{"formula": "VBiO₄(011) surface", "sg": "Pbcn, No. 60", "case": "terminated by BiO (out of BiVO₂) over O, VO (out of BiVO₂) and O, from the bulk band edges", "xc": "r2SCAN", "E_vac − E_VBM [eV]": 6.76}
{"formula": "ordered Ba₀.₈₇₅Sr₀.₁₂₅TiO₃(110) surface", "sg": "I4mm, No. 107", "case": "terminated by half a plane of O over Ba₃SrTi₄O₄, from the bulk band edges", "xc": "HSE06", "E_vac − E_VBM [eV]": 6.95}
{"formula": "AlCuTeSe(010) surface", "sg": "Cc, No. 9", "xc": "r2SCAN", "E_vac − E_VBM [eV]": 5.34}
{"formula": "CdNa₂GeS₄(100) surface", "sg": "I4̄, No. 82", "xc": "r2SCAN", "E_vac − E_VBM [eV]": 6.04}
{"formula": "Y₂CS(112̄0) surface", "sg": "P6₃/mmc, No. 194", "case": "3.7 Å thick film", "xc": "r2SCAN+rVV10", "E_vac − E_VBM [eV]": 3.33}
{"formula": "C₁₄H₂₀CuN₄O₁₂Zn(100) surface", "sg": "P1̄, No. 2", "case": "terminated by O over H and HO, from the bulk band edges", "xc": "r2SCAN+rVV10", "E_vac − E_VBM [eV]": 5.29}
{"formula": "Sr₂BN₂Cl(201) surface", "sg": "Pnma, No. 62", "case": "terminated by Cl over Sr, from the bulk band edges", "xc": "HSE06", "E_vac − E_VBM [eV]": 4.23}
{"formula": "Al₂SrO₄(100) surface", "sg": "C2, No. 5", "case": "terminated by Sr over 2 O, from the bulk band edges", "xc": "HSE06", "E_vac − E_VBM [eV]": 6.40}
{"formula": "RuK₂Cl₆(001) surface", "sg": "C2/m, No. 12", "case": "terminated by KCl₂ over Cl, from the bulk band edges", "xc": "r2SCAN+rVV10", "E_vac − E_VBM [eV]": 5.90}
{"formula": "ZnBa₂Se₃(101) surface", "sg": "Pnma, No. 62", "case": "terminated by half a plane of Zn over 2 Se, from the bulk band edges", "xc": "HSE06", "E_vac − E_VBM [eV]": 5.57}
{"formula": "pyrite FeS₂(100) surface", "case": "terminated by S over Fe, from the bulk band edges", "xc": "r2SCAN", "E_vac − E_VBM [eV]": 5.36}
{"formula": "CuY₃O₆(11̄0) surface", "sg": "P1̄, No. 2", "xc": "r2SCAN+U", "E_vac − E_VBM [eV]": 6.15}
{"formula": "Ti₃Ba₂O₈(311̄) surface", "sg": "C2/m, No. 12", "case": "terminated by O over O and Ti, from the bulk band edges", "xc": "r2SCAN", "E_vac − E_VBM [eV]": 5.89}
{"formula": "ordered RbAuSe₀.₅Te₀.₅(010) surface", "sg": "Amm2, No. 38", "case": "7.0 Å thick film", "xc": "HSE06", "remark": "doubtful: the cells may differ in a second way, such as a distortion that only some of them made, so their differences needn't come from the stated change", "E_vac − E_VBM [eV]": 5.02}
{"formula": "La₄N₂Se₃(110) surface", "sg": "C2/c, No. 15", "case": "terminated by LaN over Se, from the bulk band edges", "xc": "HSE06", "E_vac − E_VBM [eV]": 4.70}
{"formula": "Ba2SnF8", "sg": "C2/m", "case": "(110) surface, ending in F over Ba, from the bulk band edges", "xc": "r2SCAN", "E_vac − E_VBM [eV]": 7.42}